First-principles data

We ran r²SCAN+U on Mg2CoO3 (Immm) and found that its density is 4.56 g/cm³ and its energy above competing phases is 1 meV/atom. When Gd3Co11B4 (P6/mmm, #191) is calculated with r2SCAN, the density is 9.01 g/cm³, the energy above competing phases is 35 meV/atom, the cohesive energy is 5.20 eV/atom and the states at Fermi level is 0.60 per eV per atom. We ran r²SCAN+rVV10 on Cs2NaInI6 (Fm-3m, #225) and found that its density is 4.52 g/cm³, its energy above competing phases is 27 meV/atom and its cohesive energy is 2.65 eV/atom. We ran r²SCAN+rVV10 on Ce4B3C4 (P2/m) and found that its density is 6.78 g/cm³, its energy above competing phases is -5 meV/atom, its cohesive energy is 6.61 eV/atom and its states at Fermi level is 0.59 per eV per atom. We ran r2SCAN on NiRhP (Pnma, #62) and found that its density is 9.04 g/cm³, its energy above competing phases is 37 meV/atom, its cohesive energy is 5.16 eV/atom and its states at Fermi level is 0.25 per eV per atom. When Fe2SiS4 (Fd-3m, #227) is calculated with r2SCAN, the density is 3.65 g/cm³, the energy above competing phases is 93 meV/atom and the cohesive energy is 4.23 eV/atom. We ran r2SCAN on CaYb2Ga2H2 (I4/mmm, #139) and found that its density is 6.81 g/cm³, its cohesive energy is 2.98 eV/atom and its states at Fermi level is 0.644 per eV per atom. In experiments on Pd2Sn (Pnma), the density is 11.08 g/cm³ (paolovite, calculated from cell, X-ray). When Pd2Sn (Pnma, #62) is calculated with r2SCAN, the density is 10.91 g/cm³, the cohesive energy is 4.35 eV/atom and the states at Fermi level is 0.36 per eV per atom. When Li2Zn5 (P6/mmm, #191) is calculated with r²SCAN+rVV10, the density is 5.36 g/cm³, the energy above competing phases is 97 meV/atom, the cohesive energy is 1.74 eV/atom and the states at Fermi level is 0.24 per eV per atom. When CsUTaO6 (Imma, #74) is calculated with r2SCAN, the density is 6.83 g/cm³, the energy above competing phases is -18 meV/atom and the cohesive energy is 6.55 eV/atom. We ran PBEsol on Na2Dy3O(BO3)3 (P1) and found that its density is 5.53 g/cm³. We ran r²SCAN+U on NiRhF6 (R-3, #148) and found that its density is 4.81 g/cm³ and its energy above competing phases is -41 meV/atom. When Cr3MnZnB5 (Cmcm) is calculated with r2SCAN, the density is 6.24 g/cm³, the energy above competing phases is 74 meV/atom, the cohesive energy is 4.91 eV/atom and the states at Fermi level is 0.45 per eV per atom. We ran r2SCAN on MgMoAs2 (P63/mmc, #194) and found that its density is 6.22 g/cm³, its energy above competing phases is 51 meV/atom and its cohesive energy is 3.73 eV/atom. When Li2PtGe (F-43m, #216) is calculated with r2SCAN, the density is 8.63 g/cm³, the energy above competing phases is -35 meV/atom and the states at Fermi level is 0.33 per eV per atom. When WBr2Cl2 (Cmmm, #65) is calculated with r²SCAN+U+rVV10, the density is 5.10 g/cm³ and the energy above competing phases is 26 meV/atom. We ran r²SCAN+U+rVV10 on MnI2·2H2O (C2/m) and found that its density is 3.66 g/cm³ and its energy above competing phases is -8 meV/atom. When SrSn2Cl6 (P31m) is calculated with optB86b-vdW, the density is 3.91 g/cm³. We ran r²SCAN+rVV10 on ScIrS3 (Pnma, #62) and found that its density is 6.46 g/cm³, its energy above competing phases is 134 meV/atom and its cohesive energy is 5.44 eV/atom. When InSiI5 (P2/c, #13) is calculated with r²SCAN+rVV10, the density is 3.77 g/cm³, the energy above competing phases is 52 meV/atom and the cohesive energy is 2.55 eV/atom. We ran r2SCAN on LaAgAl4Ge2 (R-3m, #166) and found that its density is 4.96 g/cm³, its energy above competing phases is -4 meV/atom, its cohesive energy is 3.97 eV/atom and its states at Fermi level is 0.20 per eV per atom. When Os2PtBe (F-43m, #216) is calculated with r2SCAN, the density is 17.94 g/cm³, the energy above competing phases is 769 meV/atom, the cohesive energy is 6.04 eV/atom and the states at Fermi level is 0.50 per eV per atom. When Rb3As7 (P1, #1) is calculated with r²SCAN+rVV10, the density is 3.68 g/cm³ and the cohesive energy is 2.80 eV/atom. We ran r2SCAN on BaCu2S2 (I4/mmm) and found that its density is 5.71 g/cm³ and its cohesive energy is 4.26 eV/atom. We ran r2SCAN on LaRhB (P213) and found that its density is 7.85 g/cm³, its cohesive energy is 5.74 eV/atom and its states at Fermi level is 0.85 per eV per atom. Measurements on BaBrCl (Pnma) find a density of 4.5 g/cm³ (Eu-doped). We ran r²SCAN+rVV10 on cotunnite-type BaBrCl and found that its density is 4.33 g/cm³, its energy above competing phases is 82 meV/atom and its cohesive energy is 4.42 eV/atom. When Pb6BeI14 (R3) is calculated with r²SCAN+rVV10, the density is 5.65 g/cm³, the energy above competing phases is 39 meV/atom and the cohesive energy is 2.70 eV/atom. We ran r2SCAN on K2CeF6 (P-3m1, #164) and found that its density is 3.64 g/cm³, its energy above competing phases is 76 meV/atom and its cohesive energy is 4.79 eV/atom. When SmPd5Ge (P4/mmm, #123) is calculated with PBE, the density is 10.22 g/cm³, the energy above competing phases is -10 meV/atom and the states at Fermi level is 0.15 per eV per atom. We ran r2SCAN on LiMoO3 (P-1) and found that its density is 4.76 g/cm³, its cohesive energy is 5.27 eV/atom and its states at Fermi level is 0.106 per eV per atom. When Li2CuAl3 (P63/mmc) is calculated with r2SCAN, the density is 2.71 g/cm³, the energy above competing phases is 66 meV/atom, the cohesive energy is 3.13 eV/atom and the states at Fermi level is 0.27 per eV per atom. We ran r2SCAN on TaMnCo2 (P3m1) and found that its density is 11.44 g/cm³, its energy above competing phases is 169 meV/atom, its cohesive energy is 5.28 eV/atom and its states at Fermi level is 0.73 per eV per atom.